## HfTiGe (hafnium titanium germanide) (No. 189), +1% uniaxial deformation along [11-20]
r2SCAN results
mean transverse strain: -0.284 %

## Mg-In compound MgIn2 (No. 139), +3% uniaxial deformation along [110]
PBEsol results
mean transverse strain: -1.235 %

## Zr2CO (No. 166), -1% uniaxial deformation along [0001]
r2SCAN results
mean transverse strain: 0.262 %

## In3Ga2AsSb4 (No. 160), -2.25% uniaxial deformation along [0001]
r2SCAN results
mean transverse strain: 0.522 %